Computed values

Within r2SCAN meta-GGA, ZrNiPdAl (space group P-3m1, #164) is found to have a mean Bader basin volume V_Bader of Zr of 13.9 Å³, a mean Bader basin volume V_Bader of Ni of 18.3 Å³, a mean Bader basin volume V_Bader of Pd of 22.6 Å³ and a mean Bader basin volume V_Bader of Al of 8.4 Å³.
Within r2SCAN meta-GGA, Mo2CoPt (space group Pmmm, #47) is found to have a mean Bader basin volume V_Bader of Mo of 13.6 Å³, a mean Bader basin volume V_Bader of Co of 11.8 Å³ and a mean Bader basin volume V_Bader of Pt of 18.0 Å³.
Na2BeGe2O6 (space group Fdd2, #43) was studied in r2SCAN meta-GGA, where its mean Bader basin volume V_Bader of Na equals 8.5 Å³, its mean Bader basin volume V_Bader of Be equals 1.4 Å³, its mean Bader basin volume V_Bader of Ge equals 8.1 Å³ and its mean Bader basin volume V_Bader of O equals 17.0 Å³.
CaRe3(OH)3S4·3H2O (space group P-3, #147) was studied in r2SCAN+rVV10, where its mean Bader basin volume V_Bader of Ca equals 12.2 Å³, its mean Bader basin volume V_Bader of Re equals 12.8 Å³, its mean Bader basin volume V_Bader of O equals 17.0 Å³, its mean Bader basin volume V_Bader of H equals 2.0 Å³ and its mean Bader basin volume V_Bader of S equals 26.0 Å³.
Within r2SCAN+rVV10, C7H7NO3 (space group P-1, #2) is found to have a mean Bader basin volume V_Bader of C of 9.5 Å³, a mean Bader basin volume V_Bader of H of 5.3 Å³, a mean Bader basin volume V_Bader of O of 15.6 Å³ and a mean Bader basin volume V_Bader of N of 6.8 Å³.
Within r2SCAN meta-GGA, Sc2Au8Ga (space group Immm, #71) is found to have a mean Bader basin volume V_Bader of Sc of 10.2 Å³, a mean Bader basin volume V_Bader of Au of 20.9 Å³ and a mean Bader basin volume V_Bader of Ga of 11.9 Å³.
Within r2SCAN+rVV10, CsYbSe2 (space group P6_3/mmc, #194) is found to have a mean Bader basin volume V_Bader of Cs of 36.6 Å³, a mean Bader basin volume V_Bader of Yb of 15.6 Å³ and a mean Bader basin volume V_Bader of Se of 36.7 Å³.
NaUVO6 (space group P2_1/c, #14) was studied in r2SCAN meta-GGA, where its mean Bader basin volume V_Bader of Na equals 9.6 Å³, its mean Bader basin volume V_Bader of U equals 14.2 Å³, its mean Bader basin volume V_Bader of V equals 7.1 Å³ and its mean Bader basin volume V_Bader of O equals 16.3 Å³.